Simulation summary

According to DFT-r2SCAN, GaIrScZn [F-43m] has an unscreened intraband plasma energy of 5.19 eV, a lowest volume plasmon energy E_p of 18.11 eV, a solar absorptance of an opaque sample of 49 %, a visible light transmittance of a 10 nm film of 29 % and an interband ε_2 averaged over 800–2500 nm of 14. According to DFT-r2SCAN, AuC2PZr4 [P-6m2] has an unscreened intraband plasma energy of 3.01 eV, a lowest principal unscreened plasma frequency of 1.67 eV, a lowest volume plasmon energy E_p of 17.12 eV, a solar absorptance of an opaque sample of 47 %, a visible light transmittance of a 10 nm film of 38 % and a spectral width of the indefinite-permittivity range of 0.00 eV. At the DFT-r2SCAN level, GeMgNi [I4/mmm] shows an unscreened intraband plasma energy of 4.74 eV, a lowest principal unscreened plasma frequency of 2.81 eV, a lowest volume plasmon energy E_p of 16.32 eV, a −ε′/ε″ (633 nm) of 0.14, a solar absorptance of an opaque sample of 42 % and a visible light transmittance of a 10 nm film of 34 %. At the DFT-r2SCAN level, AgBaMgSr [F-43m] shows an unscreened intraband plasma energy of 3.98 eV, a lowest volume plasmon energy E_p of 8.01 eV, a solar absorptance of an opaque sample of 41 %, a visible light transmittance of a 10 nm film of 37 % and an interband ε_2 averaged over 800–2500 nm of 20. According to DFT-r2SCAN, Ca5Pb3 [P63/mcm] has an unscreened intraband plasma energy of 1.87 eV, a lowest principal unscreened plasma frequency of 1.26 eV, a lowest volume plasmon energy E_p of 8.32 eV, a solar absorptance of an opaque sample of 54 %, a visible light transmittance of a 10 nm film of 29 % and a spectral width of the indefinite-permittivity range of 0.00 eV. At the DFT-r2SCAN level, Cu3Ni2Sc4 [P-3m1] shows an unscreened intraband plasma energy of 3.65 eV, a lowest principal unscreened plasma frequency of 3.29 eV, a lowest volume plasmon energy E_p of 12.95 eV, a −ε′/ε″ (633 nm) of 0.40, a solar absorptance of an opaque sample of 38 % and a visible light transmittance of a 10 nm film of 37 %. At the DFT-r2SCAN level, Pd6In2B [P4/mmm] shows an unscreened intraband plasma energy of 3.76 eV, a lowest principal unscreened plasma frequency of 3.34 eV, a −ε′/ε″ (633 nm) of 0.59, a solar absorptance of an opaque sample of 37 %, a visible light transmittance of a 10 nm film of 29 % and a spectral width of the indefinite-permittivity range of 0.00 eV. At the r²SCAN+rVV10 level, AlBaBi2 [P4/nmm] shows an unscreened intraband plasma energy of 4.09 eV, a lowest principal unscreened plasma frequency of 1.80 eV, a lowest volume plasmon energy E_p of 11.23 eV, a solar absorptance of an opaque sample of 52 %, a visible light transmittance of a 10 nm film of 37 % and a spectral width of the indefinite-permittivity range of 0.50 eV. At the DFT-r2SCAN level, AuPd4Sc [Cmmm] shows an unscreened intraband plasma energy of 4.30 eV, a lowest principal unscreened plasma frequency of 4.05 eV, a solar absorptance of an opaque sample of 41 %, a visible light transmittance of a 10 nm film of 16 %, a spectral width of the indefinite-permittivity range of 0.00 eV and an interband ε_2 averaged over 800–2500 nm of 32. According to DFT-r2SCAN, La2AgSn [Fm-3m] has an unscreened intraband plasma energy of 2.40 eV, a lowest volume plasmon energy E_p of 11.42 eV, a solar absorptance of an opaque sample of 46 %, a visible light transmittance of a 10 nm film of 24 % and an interband ε_2 averaged over 800–2500 nm of 28. According to r²SCAN+rVV10, Bi4Ca12N3S [Im-3m] has an unscreened intraband plasma energy of 2.13 eV, a lowest volume plasmon energy E_p of 0.85 eV, a width of the transparency window above the plasmon of 0.00 eV, a solar absorptance of an opaque sample of 71 %, a visible light transmittance of a 10 nm film of 54 % and an interband ε_2 averaged over 800–2500 nm of 2.8. At the DFT-r2SCAN level, OScY3 [Pm-3m] shows an unscreened intraband plasma energy of 2.42 eV, a lowest volume plasmon energy E_p of 8.03 eV, a solar absorptance of an opaque sample of 46 %, a visible light transmittance of a 10 nm film of 32 % and an interband ε_2 averaged over 800–2500 nm of 30. According to DFT-r2SCAN, BiPd2Zr2 [P4/mbm] has an unscreened intraband plasma energy of 3.35 eV, a lowest principal unscreened plasma frequency of 2.52 eV, a lowest volume plasmon energy E_p of 14.61 eV, a solar absorptance of an opaque sample of 40 %, a visible light transmittance of a 10 nm film of 16 % and a spectral width of the indefinite-permittivity range of 0.00 eV. According to DFT-r2SCAN, Sc3AlO [Pm-3m] has an unscreened intraband plasma energy of 3.72 eV, a lowest volume plasmon energy E_p of 4.66 eV, a width of the transparency window above the plasmon of 0.00 eV, a solar absorptance of an opaque sample of 48 %, a visible light transmittance of a 10 nm film of 18 % and an interband ε_2 averaged over 800–2500 nm of 10. At the DFT-r2SCAN level, GePd2SiSr [I4mm] shows an unscreened intraband plasma energy of 5.36 eV, a lowest principal unscreened plasma frequency of 5.24 eV, a lowest volume plasmon energy E_p of 14.10 eV, a −ε′/ε″ (633 nm) of 0.66, a solar absorptance of an opaque sample of 38 % and a visible light transmittance of a 10 nm film of 51 %. At the DFT-r2SCAN level, La2PdSi2 [C2/m] shows an unscreened intraband plasma energy of 1.75 eV, a lowest principal unscreened plasma frequency of 1.35 eV, a lowest volume plasmon energy E_p of 13.40 eV, a solar absorptance of an opaque sample of 52 %, a visible light transmittance of a 10 nm film of 29 % and a spectral width of the indefinite-permittivity range of 0.00 eV.